DFT results

formula, symmetry, method, remark, result
NiAs-type SnIr, P63/mmc, RPBE, -, unit cell volume 80.72 Å³; number of atoms in the cell 4
Al2InPSb2, Imm2, r2SCAN, -, cell volume V (12 atoms) 335.1 Å³
SrCa5Ir2O12, P1, PBEsol, doubtful, unit cell volume (20 atoms) 280.0 Å³
zinc-blende GaSb, F-43m, PBE+D3, -, unit-cell volume 237.0 Å³; number of formula units Z 4